orthorhombic YF3 [Pnma] by revPBE => unit cell volume 217.8 Å³, number of formula units Z 4, volume per atom 13.61 Å³
Sr₃Mn₄Hg₂P₆ [C2/m] by r2SCAN+rVV10 => cell volume V 629.4 Å³, number of atoms in the cell 30, volume per atom 20.98 Å³
ordered InTe₀.₂₅Se₀.₂₅S₀.₅ [P3m1] by SevenNet-0+D3(BJ) (machine-learned potential) => unit cell volume (8 atoms) 229.7 Å³, volume per atom 28.72 Å³
AuB₄ [R-3m] by HISS+SOC => unit cell volume (hexagonal axes, Z = 3) 128.1 Å³
KNa₂B₃O₆ [P1] by DFT-r2SCAN => volume of the conventional unit cell 287.5 Å³, number of formula units Z 2
Ti₂GeO₆ [C222] by DFT-r2SCAN => unit cell volume 341.7 Å³, number of formula units Z 2, volume per atom 18.98 Å³
SiGe [P-6m2] by DFT-r2SCAN => unit cell volume 170.3 Å³, number of formula units Z 4, volume per atom 21.29 Å³
Ti₂Sn [P6₃/mmc] by DFT-PBEsol => unit cell volume (6 atoms) 106.1 Å³
MoS [Cm] by r2SCAN+rVV10 => conventional cell volume (152 atoms) 2593 Å³, volume per atom 17.06 Å³
SnSi7C4 [P3m1] by GFN1-xTB (tight binding) => unit cell volume 170.2 Å³, number of formula units Z 1
NiAl [P3m1] by rSCAN => volume of the conventional unit cell 74.85 Å³, number of atoms in the cell 6, volume per atom 12.48 Å³
Sr2CdMoS6 [I4/m] by PET-OMat-S (machine-learned potential) => cell volume V 457.4 Å³, number of atoms in the cell 20